compound; space group; method; unit cell volume (Z = 4) [Å³]
VBr3; #15; r2SCAN+U+rVV10; 452.8